DFT results

HSE06 with spin–orbit coupling run on IrSbP (P21/c) finished: electrical conductivity per relaxation time σ/τ of the undoped material at 900 K = 0.0035 ×10¹⁸ per Ω m s
B3PW91 run on TlMnF3 (Pm-3m), +1% uniaxial strain along [001] finished: computed band-gap energy = 4.47 eV
r²SCAN run on Pt3Si(111) surface (Pm-3m) finished: ΔE_ads of undissociated H2O at the r²SCAN level = -0.53 eV
r²SCAN run on Zn7Ni5Y (Imm2) finished: maximum ρλ over the transport axes = 22.8 ×10⁻¹⁶ Ω m²
r²SCAN with HSE06 band edges run on t-zirconium(IV) oxide, vacancy on the oxygen sublattice, in the growth limit that most favours this defect (remark: further charges may be stable) finished: defect formation energy at the valence band maximum (q = +2) = -8.15 eV, defect formation energy at the valence band maximum (q = +1) = -3.61 eV, defect formation energy at the valence band maximum (q = 0) = 0.82 eV
r²SCAN run on ScY2As2 (P4/mbm) finished: bulk modulus K = 83 GPa
r²SCAN run on BiLaNaKO5 (P4/nmm) finished: bismuth 6s occupation number per atom = 1.0, occupied Bi 6s band center relative to the valence band maximum = -7.96 eV, bismuth 6p occupation number per atom = 1.2, occupied Bi 6p band center relative to the valence band maximum = -3.18 eV, oxygen 2p occupation number per atom = 5.0, occupied O 2p band center relative to the valence band maximum = -1.22 eV
r²SCAN+rVV10 run on trigonal MgCl2(0001)/orthorhombic Na2PtO2(001) interface finished: interfacial work of separation = 0.278 J/m^2, minimum atom–atom distance between film and substrate = 3.02 angstrom, potential step due to the interface dipole = -0.118 eV